crystal  space group  theory  result
Zn₅SSe₂Te₂  I4̄m2  DFT (PBEsol)  unit cell volume 475.7 Å³; number of formula units Z 2; volume per atom 23.78 Å³
AuRb₄I₃  Cmmm  PBEsol+D3  cell volume 732.4 Å³; number of atoms in the cell 16
CrTa₇  I4/mmm  DFT (r2SCAN)  volume of the conventional unit cell 275.9 Å³; number of formula units Z 2; volume per atom 17.24 Å³
Co₂Pr₂I  P6₃/mmc  DFT (r2SCAN)  conventional cell volume (10 atoms) 256.7 Å³